glassy Sn24.9In10.2O65 / r2SCAN+rVV10 (remark: a learned potential made the glass) / Cahill-Pohl lower limit to the thermal conductivity at 300 K: 0.96 W/m·K / Cahill minimum lattice thermal conductivity κ_min at high temperature: 1.1 W/m·K / compressional wave velocity: 5.18 km/s / transverse sound velocity v_t: 2.67 km/s
SrMg5Sn3 (space group Cmcm), 119Sn Mössbauer spectrum / DFT (r2SCAN) / mean isomer shift δ with respect to CaSnO3 or SnO2: 1.86 mm/s